First-principles data

Q: What does DFT-HSE06 give for Ag2PbPdCl8 [P2/m]?
A: The calculated E_gap is 0.4 eV.

Task: estimate the SevenNet-l3i5 (machine-learned potential) result for ScAgCd2 [Fm-3m] (-0.8% (111) biaxial strain).
Answer: minimum optical phonon frequency ω_min at the Γ point (imaginary modes negative) 85.74 cm^-1

Task: estimate the DFT-r2SCAN result for PbBi2Ta2O9 [Cmcm].
Answer: ρ 9.74 g cm⁻³

Task: estimate the r²SCAN with spin–orbit coupling result for CaMgCrO4F [C2/c].
Answer: orbital moment of Cr with magnetisation in the [1 0 0.17] direction -0.002 μB and orbital moment of Cr with magnetisation in the [0.24 0 1] direction -0.016 μB

Task: estimate the r²SCAN+rVV10 result for 2H-gallium(II) sulfide.
Answer: Bader partial charge averaged over Ga sites 0.88 e and Bader partial charge averaged over S sites -0.88 e

Q: What does r²SCAN+rVV10 give for ordered W0.25Mo0.75Se2 [P-6m2] (at a temperature of 600 K)?
A: The median group velocity of heat-carrying phonons along the direction of lowest thermal conductivity is 1.4 km s⁻¹ and the τ_median of heat carriers along the axis of smallest κ is 69 ps.

Q: What does DFT-r2SCAN give for Mg5Ga5Al2 [C2/m]?
A: The E_form is -0.1 eV per atom.

Task: estimate the r²SCAN+rVV10 result for ordered Rb0.5K0.5GaCl4 [R-3].
Answer: mh* (ab plane) 14 m_e and hole effective mass along c 7.9 m_e